Calculated properties

Q: What does r2SCAN give for orthorhombic ordered MgGe0.5Si0.5N2 (Pmn2_1, orthorhombic) (for T = 600 K)?
A: The frequency below which heat is carried (50%) is 100 cm-1 and the frequency below which heat is carried (90%) is 255 cm-1.